r2SCAN meta-GGA run on Zr3N4 (space group C2/m) finished: unit cell volume (Z = 4) = 344.7 Å³, volume per atom = 12.31 Å³
HSE06 hybrid DFT run on potassium astatide (space group #216) finished: cell volume V (8 atoms) = 545.4 Å³
BEEF-vdW run on CaAs₂N₄ (space group #9) finished: unit cell volume = 402.8 Å³, number of atoms in the cell = 28
GGA-PBE run on Cs₂CdF₄ (space group #139) finished: conventional cell volume (Z = 2) = 312.7 Å³